Calculated properties

## BaSnSi2O6 (Cmcm)
r2SCAN meta-GGA results
vibrational entropy at 50 K: 18 J/(mol K)
vibrational entropy at 100 K: 59 J/(mol K)
vibrational entropy at 200 K: 137 J/(mol K)
vibrational entropy at 298 K: 200 J/(mol K)
vibrational entropy at 600 K: 340 J/(mol K)
vibrational entropy at 1000 K: 458 J/(mol K)

## ZnSeO4·H2O (C2/c)
r2SCAN meta-GGA results
constant-volume heat capacity at 50 K: 26.1 J/(mol K)
constant-volume heat capacity at 100 K: 63.9 J/(mol K)
constant-volume heat capacity at 200 K: 111.6 J/(mol K)
constant-volume heat capacity at 298 K: 140.4 J/(mol K)
constant-volume heat capacity at 600 K: 180.9 J/(mol K)
constant-volume heat capacity at 1000 K: 199.8 J/(mol K)

## intermetallic CaScAu₄ (P4/mmm)
r2SCAN meta-GGA results
energy above the hull (EAH): 68 meV per atom
cohesion energy: 4.05 eV atom⁻¹
Fermi-level density of states: 0.45 per eV per atom
band-structure Sommerfeld coefficient γ_band: 6.36 mJ/(mol K²)
density ρ: 12.27 g/cm³
formation energy with SOC: -0.751 eV atom⁻¹

## TlCuHfS₃ (thallium copper hafnium sulfide) (Cmcm)
r2SCAN meta-GGA results
vibrational entropy at 50 K: 43.2 J/(mol K)
vibrational entropy at 100 K: 93.6 J/(mol K)
vibrational entropy at 200 K: 171.6 J/(mol K)
vibrational entropy at 298 K: 225.0 J/(mol K)
vibrational entropy at 600 K: 325.8 J/(mol K)
vibrational entropy at 1000 K: 401.4 J/(mol K)

## intermetallic TiAu (P4/mmm)
r2SCAN meta-GGA results
energy above the hull (EAH): 47 meV per atom
cohesion energy: 4.48 eV atom⁻¹
Fermi-level density of states: 0.75 per eV per atom
band-structure Sommerfeld coefficient γ_band: 3.52 mJ/(mol K²)
density ρ: 12.02 g/cm³
formation energy with SOC: -0.471 eV atom⁻¹

## Ca₃SiSe₅ (P2₁/m)
PET-MAD, harmonic, at constant volume, on a structure that the potential relaxed and DFT didn't results
MLIP harmonic CV(298 K): 208.8 J/(mol K)

## CeFeSi₂ (cerium iron silicide) (P-1)
r2SCAN meta-GGA results
energy above the hull (EAH): 0.0 meV per atom
cohesion energy: 5.09 eV atom⁻¹
Fermi-level density of states: 0.67 per eV per atom
band-structure Sommerfeld coefficient γ_band: 6.32 mJ/(mol K²)
density ρ: 6.12 g/cm³

## BaCuMgSe3 (Cmcm)
r2SCAN meta-GGA results
energy above the hull (EAH): 71 meV per atom
cohesion energy: 3.83 eV atom⁻¹
Fermi-level density of states: 0.66 per eV per atom
band-structure Sommerfeld coefficient γ_band: 9.42 mJ/(mol K²)
density ρ: 5.27 g/cm³